Calculated properties

* orthorhombic YMgInSn (Pmmm, no. 47): r2SCAN states at the Fermi level per eV per atom of its element (Y 4d) 0.65, states at the Fermi level per eV per atom of its element (In 5s) 0.092, states at the Fermi level per eV per atom of its element (In 5p) 0.35, states at the Fermi level per eV per atom of its element (Sn 5s) 0.078, states at the Fermi level per eV per atom of its element (Sn 5p) 0.29
* tetragonal Hf<sub>2</sub>Ru<sub>3</sub>In (P4/mmm, no. 123): r2SCAN states at the Fermi level per eV per atom of its element (Hf 5d) 0.27, states at the Fermi level per eV per atom of its element (Ru 4d) 0.31, states at the Fermi level per eV per atom of its element (In 5s) 0.029, states at the Fermi level per eV per atom of its element (In 5p) 0.23
* tetragonal MgPd<sub>14</sub>Al (P4/mmm, no. 123): r2SCAN states at the Fermi level per eV per atom of its element (Pd 4d) 1.17, states at the Fermi level per eV per atom of its element (Al 3p) 0.16
* monoclinic Ca<sub>2</sub>Pd<sub>6</sub>P (C2/m, no. 12): r2SCAN states at the Fermi level per eV per atom of its element (Ca 3d) 0.17, states at the Fermi level per eV per atom of its element (Pd 4d) 0.22, states at the Fermi level per eV per atom of its element (P 3p) 0.55
* hexagonal SrCa<sub>2</sub>Ge<sub>6</sub> (P6/mmm, no. 191): r2SCAN states at the Fermi level per eV per atom of its element (Sr 4d) 0.30, states at the Fermi level per eV per atom of its element (Ca 3d) 0.25, states at the Fermi level per eV per atom of its element (Ge 4s) 0.12, states at the Fermi level per eV per atom of its element (Ge 4p) 0.32
* monoclinic Nb<sub>2</sub>WSe<sub>6</sub> (C2/m, no. 12): r2SCAN+rVV10 states at the Fermi level per eV per atom of its element (Nb 4d) 0.45, states at the Fermi level per eV per atom of its element (W 5d) 0.54, states at the Fermi level per eV per atom of its element (Se 4p) 0.19
* orthorhombic Hf<sub>2</sub>Rh<sub>2</sub>Al (Immm, no. 71): r2SCAN states at the Fermi level per eV per atom of its element (Hf 5d) 1.03, states at the Fermi level per eV per atom of its element (Rh 4d) 0.30, states at the Fermi level per eV per atom of its element (Al 3p) 0.41
* orthorhombic Gd<sub>3</sub>Ni (Pnma, no. 62): r2SCAN states at the Fermi level per eV per atom of its element (Gd 5d) 0.98, states at the Fermi level per eV per atom of its element (Gd 4f) 0.034, states at the Fermi level per eV per atom of its element (Ni 3d) 0.31
* hexagonal Ca<sub>2</sub>Ni<sub>3</sub>Ge (P6<sub>3</sub>/mmc, no. 194): r2SCAN states at the Fermi level per eV per atom of its element (Ca 3d) 0.34, states at the Fermi level per eV per atom of its element (Ni 3d) 0.67, states at the Fermi level per eV per atom of its element (Ge 4s) 0.053, states at the Fermi level per eV per atom of its element (Ge 4p) 0.59
* orthorhombic Sn<sub>2</sub>GeAsP<sub>2</sub> (Fmm2, no. 42): r2SCAN states at the Fermi level per eV per atom of its element (Sn 5s) 0.10, states at the Fermi level per eV per atom of its element (Sn 5p) 0.16, states at the Fermi level per eV per atom of its element (Ge 4s) 0.11, states at the Fermi level per eV per atom of its element (Ge 4p) 0.18, states at the Fermi level per eV per atom of its element (As 4s) 0.034, states at the Fermi level per eV per atom of its element (As 4p) 0.21
* tetragonal Y<sub>4</sub>MgRh<sub>2</sub>Cu (P4/mmm, no. 123): r2SCAN states at the Fermi level per eV per atom of its element (Y 4d) 0.69, states at the Fermi level per eV per atom of its element (Rh 4d) 0.34, states at the Fermi level per eV per atom of its element (Cu 3d) 0.091
* monoclinic TaS<sub>5</sub> (P2<sub>1</sub>/m, no. 11): r2SCAN+rVV10 states at the Fermi level per eV per atom of its element (Ta 5d) 0.63, states at the Fermi level per eV per atom of its element (S 3p) 0.18
* orthorhombic Mg<sub>2</sub>Si (Pnma, no. 62): r2SCAN states at the Fermi level per eV per atom of its element (Si 3p) 0.26
* tetragonal Tm<sub>2</sub>Pd<sub>2</sub>Pb (P4/mbm, no. 127): r2SCAN states at the Fermi level per eV per atom of its element (Tm 5d) 0.69, states at the Fermi level per eV per atom of its element (Pd 4d) 0.14, states at the Fermi level per eV per atom of its element (Pb 6s) 0.033, states at the Fermi level per eV per atom of its element (Pb 6p) 0.43
* tetragonal SrYMgIn (P4mm, no. 99): r2SCAN states at the Fermi level per eV per atom of its element (Sr 4d) 0.44, states at the Fermi level per eV per atom of its element (Y 4d) 0.87, states at the Fermi level per eV per atom of its element (In 5s) 0.032, states at the Fermi level per eV per atom of its element (In 5p) 0.39
* trigonal Mg<sub>2</sub>RhAl<sub>6</sub> (P-3m1, no. 164): r2SCAN states at the Fermi level per eV per atom of its element (Rh 4d) 0.36, states at the Fermi level per eV per atom of its element (Al 3p) 0.25
* SrNb2Ir2 (I4/mmm): r2SCAN states at the Fermi level per eV per atom of its element (Sr 4d) 0.44, states at the Fermi level per eV per atom of its element (Nb 4d) 0.68, states at the Fermi level per eV per atom of its element (Ir 5d) 0.18
* tetragonal BaHg<sub>3</sub>Sb (I4mm, no. 107): r2SCAN+rVV10 states at the Fermi level per eV per atom of its element (Ba 5d) 0.20, states at the Fermi level per eV per atom of its element (Hg 5d) 0.006, states at the Fermi level per eV per atom of its element (Sb 5s) 0.018, states at the Fermi level per eV per atom of its element (Sb 5p) 0.15
* orthorhombic V<sub>2</sub>CoSi (Ama2, no. 40): r2SCAN states at the Fermi level per eV per atom of its element (V 3d) 0.87, states at the Fermi level per eV per atom of its element (Co 3d) 0.77, states at the Fermi level per eV per atom of its element (Si 3p) 0.14
* perovskite-type LaRh<sub>3</sub>B: r2SCAN states at the Fermi level per eV per atom of its element (La 5d) 0.098, states at the Fermi level per eV per atom of its element (La 4f) 0.008, states at the Fermi level per eV per atom of its element (Rh 4d) 0.85, states at the Fermi level per eV per atom of its element (B 2p) 0.040
* RbLi4Ag3F12 (No. 204): r2SCAN states at the Fermi level per eV per atom of its element (Ag 4d) 2.27, states at the Fermi level per eV per atom of its element (F 2p) 0.68
* Zr3Pt (Cmcm): r2SCAN states at the Fermi level per eV per atom of its element (Zr 4d) 0.99, states at the Fermi level per eV per atom of its element (Pt 5d) 0.21
* orthorhombic Ba<sub>2</sub>Ni<sub>2</sub>Au (Immm, no. 71): r2SCAN states at the Fermi level per eV per atom of its element (Ba 5d) 0.51, states at the Fermi level per eV per atom of its element (Ni 3d) 0.60, states at the Fermi level per eV per atom of its element (Au 5d) 0.15
* rhombohedral YSc<sub>2</sub>MgGa<sub>4</sub> (R-3m, no. 166): r2SCAN states at the Fermi level per eV per atom of its element (Y 4d) 0.64, states at the Fermi level per eV per atom of its element (Sc 3d) 0.80, states at the Fermi level per eV per atom of its element (Ga 4s) 0.060, states at the Fermi level per eV per atom of its element (Ga 4p) 0.29